Calculated properties

We ran self-consistent phonons (a learned potential corrected by PBEsol, on DFT's structure as the potential relaxed it when warm) on tetragonal BaSn4Te5 (space group I4/m) (temperature: 300) and found that its vibrational Helmholtz free energy F_vib at room temperature from SCPH calculations with a PBEsol-corrected interatomic potential is -84.0 meV per atom and its vibrational entropy at 300 K by SCPH in a potential corrected to PBEsol is 521 J/(mol K).

When CsRbNa2(O2)2 (space group P-3m1) (temperature: 300) is calculated with self-consistent phonons (a learned potential corrected by PBEsol, on DFT's structure as the potential relaxed it when warm), the vibrational Helmholtz free energy F_vib at room temperature from SCPH calculations with a PBEsol-corrected interatomic potential is -11.9 meV per atom, the vibrational entropy at 300 K by SCPH in a potential corrected to PBEsol is 255.2 J/(mol K) and the lowest dynamically stable temperature from SCPH with a PBEsol-corrected potential is 0.0 K.